Formula  Space group  Case  Theory  Width of the defect's emission band at half its height, at 300 K [eV]  Defect's Huang-Rhys factor
beta-InSe  P63/mmc  Cu on In's site  the study of a defect (r2SCAN+rVV10, along one configuration coordinate)  0.31  19.3
ordered Mg₀.₂₅Cd₀.₇₅Te  P4̄3m  substitutional lithium impurity at the magnesium site (Li_Mg)  the study of a defect (r2SCAN+rVV10, along one configuration coordinate)  0.32  17.8
tetragonal BaO2  I4/mmm  P on O's site  the study of a defect (r2SCAN, along one configuration coordinate)  0.61  12.2